DFT results

Crystal & Symmetry & Functional & Remark & Result \\
\hline
Ca$_2$InN & Cmcm & HSE06 + SOC & - & undoped Seebeck coefficient α at 600 K (scattering rate ∝ DOS) -15 uV/K; undoped Seebeck coefficient α at 900 K (scattering rate ∝ DOS) -24 uV/K \\
CaAl$_2$Ge$_2$ & P$\bar{3}$m1 & r²SCAN + SOC & The undoped crystal's own electrons and holes change the coefficient by 10 μV/K or more up to 10²⁰ per cm³ at 300 K, up to 10²⁰ at 600 K and up to 10²⁰ at 900 K, and the second set's often at heavier doping and lower temperature too. Those values, of which some even have their sign reversed, hang on the overlap, and on giving electrons and holes the same relaxation time. r2SCAN can close a real gap. HSE06 gives these bands no gap & undoped Seebeck coefficient α at 300 K (scattering rate ∝ DOS) -26 uV/K; undoped Seebeck coefficient α at 600 K (scattering rate ∝ DOS) -33 uV/K; undoped Seebeck coefficient α at 900 K (scattering rate ∝ DOS) -40 uV/K \\
Ba2CaSnS4 & P2/m & r²SCAN + SOC & - & undoped Seebeck coefficient α at 900 K (scattering rate ∝ DOS) -637 uV/K \\
RbC8 & Fddd & HSE06 + SOC & - & undoped Seebeck coefficient α at 300 K (scattering rate ∝ DOS) 6 uV/K; undoped Seebeck coefficient α at 600 K (scattering rate ∝ DOS) 2 uV/K \\
ScInSe2 & R-3m & r²SCAN + SOC & The undoped crystal's own electrons and holes change the coefficient by 10 μV/K or more up to 10¹⁹ per cm³ at 600 K and up to 10¹⁹ at 900 K, and the second set's often at heavier doping and lower temperature too. Those values hang on the gap, and on giving electrons and holes the same relaxation time. r2SCAN usually makes a gap too narrow. HSE06 gives these bands a gap of 0.44 eV & undoped Seebeck coefficient α at 300 K (scattering rate ∝ DOS) 404 uV/K; undoped Seebeck coefficient α at 600 K (scattering rate ∝ DOS) 211 uV/K; undoped Seebeck coefficient α at 900 K (scattering rate ∝ DOS) 152 uV/K \\
Sr2Pt3O8 & C2/m & r²SCAN + SOC & The undoped crystal's own electrons and holes change the coefficient by 10 μV/K or more up to 10¹⁸ per cm³ at 900 K, and the second set's often at heavier doping and lower temperature too. Those values hang on the gap, and on giving electrons and holes the same relaxation time. r2SCAN usually makes a gap too narrow. HSE06 gives these bands a gap of 2.90 eV & undoped Seebeck coefficient α at 900 K (scattering rate ∝ DOS) -216 uV/K \\
Cd$_2$Zn$_2$TeSe$_3$ & C2 & r²SCAN + SOC & - & undoped Seebeck coefficient α at 600 K (scattering rate ∝ DOS) -985 uV/K; undoped Seebeck coefficient α at 900 K (scattering rate ∝ DOS) -654 uV/K \\
Y$_2$Se$_2$S & Cmcm & HSE06 + SOC & - & undoped Seebeck coefficient α at 600 K (scattering rate ∝ DOS) -154 uV/K; undoped Seebeck coefficient α at 900 K (scattering rate ∝ DOS) -184 uV/K \\
Ag2SnSiTe4 & Fmm2 & HSE06 + SOC & - & undoped Seebeck coefficient α at 600 K (scattering rate ∝ DOS) -548 uV/K; undoped Seebeck coefficient α at 900 K (scattering rate ∝ DOS) -373 uV/K \\
ThRh2 & P63/mmc & r²SCAN + SOC & The undoped crystal's own electrons and holes change the coefficient by 10 μV/K or more up to 10²¹ per cm³ at 300 K, up to 10²¹ at 600 K and up to 10²¹ at 900 K, and the second set's often at heavier doping and lower temperature too. Those values, of which some even have their sign reversed, hang on the overlap, and on giving electrons and holes the same relaxation time. HSE06 gives these bands no gap & undoped Seebeck coefficient α at 300 K (scattering rate ∝ DOS) 38 uV/K; undoped Seebeck coefficient α at 600 K (scattering rate ∝ DOS) 54 uV/K; undoped Seebeck coefficient α at 900 K (scattering rate ∝ DOS) 43 uV/K \\
LaMg$_3$Sb$_3$ & R$\bar{3}$ & HSE06 + SOC & - & undoped Seebeck coefficient α at 600 K (scattering rate ∝ DOS) 749 uV/K; undoped Seebeck coefficient α at 900 K (scattering rate ∝ DOS) 486 uV/K \\
AgCu$_2$VSe$_4$ & P$\bar{4}$2m & r²SCAN + SOC & The undoped crystal's own electrons and holes change the coefficient by 10 μV/K or more up to 10¹⁹ per cm³ at 900 K, and the second set's often at heavier doping and lower temperature too. Those values hang on the gap, and on giving electrons and holes the same relaxation time. r2SCAN usually makes a gap too narrow. HSE06 gives these bands a gap of 1.59 eV & undoped Seebeck coefficient α at 600 K (scattering rate ∝ DOS) 709 uV/K; undoped Seebeck coefficient α at 900 K (scattering rate ∝ DOS) 495 uV/K \\
PtBiSbO6 & P-31c, #163 & r²SCAN + SOC & - & undoped Seebeck coefficient α at 900 K (scattering rate ∝ DOS) -568 uV/K \\
SrYCuTe3 & Cmcm & HSE06 + SOC & - & undoped Seebeck coefficient α at 600 K (scattering rate ∝ DOS) 103 uV/K \\
ordered In$_{0.75}$Al$_{0.25}$Sb & I$\bar{4}$2m & HSE06 + SOC & - & undoped Seebeck coefficient α at 600 K (scattering rate ∝ DOS) -524 uV/K; undoped Seebeck coefficient α at 900 K (scattering rate ∝ DOS) -346 uV/K \\
cinnabar (HgS) & P3221 & r²SCAN + SOC & - & undoped Seebeck coefficient α at 900 K (scattering rate ∝ DOS) -921 uV/K \\
Mg$_2$Ir$_5$B$_2$As & P4/mbm & r²SCAN + SOC & The undoped crystal's own electrons and holes change the coefficient by 10 μV/K or more up to 10²¹ per cm³ at 300 K, up to 10²¹ at 600 K and up to 10²¹ at 900 K, and the second set's often at heavier doping and lower temperature too. Those values, of which some even have their sign reversed, hang on the overlap, and on giving electrons and holes the same relaxation time. r2SCAN can close a real gap & undoped Seebeck coefficient α at 300 K (scattering rate ∝ DOS) -13 uV/K; undoped Seebeck coefficient α at 600 K (scattering rate ∝ DOS) -15 uV/K; undoped Seebeck coefficient α at 900 K (scattering rate ∝ DOS) -10 uV/K \\
Ca$_3$In$_2$P$_4$ & Pnnm & r²SCAN + SOC & - & undoped Seebeck coefficient α at 600 K (scattering rate ∝ DOS) 325 uV/K; undoped Seebeck coefficient α at 900 K (scattering rate ∝ DOS) 91 uV/K \\
BiKP2S6 & P21, #4 & r²SCAN + SOC & - & undoped Seebeck coefficient α at 900 K (scattering rate ∝ DOS) -221 uV/K \\
Zn2SnGeP4 & I-4 & HSE06 + SOC & - & undoped Seebeck coefficient α at 900 K (scattering rate ∝ DOS) -220 uV/K \\
WMo$_3$Te$_2$S$_6$ & P$\bar{6}$m2 & r²SCAN + SOC & The undoped crystal's own electrons and holes change the coefficient by 10 μV/K or more up to 10²⁰ per cm³ at 300 K, up to 10²⁰ at 600 K and up to 10²¹ at 900 K, and the second set's often at heavier doping and lower temperature too. Those values, of which some even have their sign reversed, hang on the overlap, and on giving electrons and holes the same relaxation time. r2SCAN can close a real gap & undoped Seebeck coefficient α at 300 K (scattering rate ∝ DOS) 5 uV/K; undoped Seebeck coefficient α at 600 K (scattering rate ∝ DOS) 0 uV/K; undoped Seebeck coefficient α at 900 K (scattering rate ∝ DOS) -3 uV/K \\
AgBiP$_2$S$_6$ & P$\bar{1}$ & HSE06 + SOC & - & undoped Seebeck coefficient α at 900 K (scattering rate ∝ DOS) -795 uV/K \\
NiN$_2$Se$_2$ & C2/m & r²SCAN + SOC & The undoped crystal's own electrons and holes change the coefficient by 10 μV/K or more up to 10²⁰ per cm³ at 300 K, up to 10²⁰ at 600 K and up to 10²⁰ at 900 K, and the second set's often at heavier doping and lower temperature too. Those values, of which some even have their sign reversed, hang on the gap, and on giving electrons and holes the same relaxation time. r2SCAN usually makes a gap too narrow. HSE06 gives these bands a gap of 0.30 eV & undoped Seebeck coefficient α at 300 K (scattering rate ∝ DOS) 127 uV/K; undoped Seebeck coefficient α at 600 K (scattering rate ∝ DOS) 88 uV/K; undoped Seebeck coefficient α at 900 K (scattering rate ∝ DOS) 59 uV/K \\
Y$_3$BiO$_3$ & C2/m & HSE06 + SOC & - & undoped Seebeck coefficient α at 600 K (scattering rate ∝ DOS) 638 uV/K; undoped Seebeck coefficient α at 900 K (scattering rate ∝ DOS) 450 uV/K \\